First-principles data

Q: What does r2SCAN give for Ba5SrIn6 (#71)?
A: The C11 is 48.2 GPa, the C12 is 17.9 GPa, the C13 is 6.5 GPa, the C22 is 33.6 GPa, the C23 is 16.2 GPa and the C33 is 52.4 GPa.

Task: estimate the r2SCAN+rVV10, against HSE06's band edges result for B substituting for Si in SiSeS (#14).
Answer: deepest defect transition level, from the nearer of the VBM and CBM 1.02 eV and acceptor ionization energy 1.02 eV